Computed values

Q: What does r2SCAN+D3(BJ) give for TaW2S4Se2 in Cm?
A: The cell volume V (18 atoms) is 345.8 Å³.

Q: What does PET-OMat-S (machine-learned potential) give for Cu3AsS4 in Pmn21?
A: The unit cell volume (Z = 2) is 297.5 Å³.

Task: estimate the optB86b-vdW result for Y3C2 in P-3m1.
Answer: volume of the conventional unit cell (5 atoms) 102.4 Å³ and volume per atom 20.49 Å³

Task: estimate the DFT-LDA result for MnPdNiGa in I-4m2.
Answer: volume of the conventional unit cell (Z = 2) 99.74 Å³ and volume per atom 12.47 Å³

Task: estimate the r²SCAN result for Hf10AuSn7 in P-31m.
Answer: unit-cell volume (Z = 1) 383.6 Å³

Task: estimate the GGA-PBEsol result for GdYSi4 in I-4m2.
Answer: volume of the conventional unit cell 225.2 Å³ and number of atoms in the cell 12

Task: estimate the r2SCAN+rVV10 result for Tl3GeTe3 in R-3.
Answer: volume of the unit cell (hexagonal axes) 1393 Å³ and number of atoms in the cell 42

Q: What does GGA-PBEsol give for RuRh in R-3m?
A: The cell volume (hexagonal axes) is 161.1 Å³ and the number of atoms in the cell is 12.

Q: What does r²SCAN give for SrHg2 in Cmmm (remark: doubtful: the cell's symmetry or starting geometry may have kept it from a lower structure)?
A: The unit-cell volume (6 atoms) is 172.3 Å³ and the volume per atom is 28.71 Å³.

Task: estimate the SCC-DFTB (tight binding) result for body-centered cubic Ag.
Answer: cell volume V (2 atoms) 38.55 Å³

Q: What does SevenNet-l3i5 (machine-learned potential) give for K2Ag2SiGeO6 in C2?
A: The volume of the unit cell is 390.7 Å³ and the number of formula units Z is 2.

Q: What does GGA-PBEsol give for DyBiV2O8 in I-4m2?
A: The cell volume is 328.8 Å³ and the number of formula units Z is 2.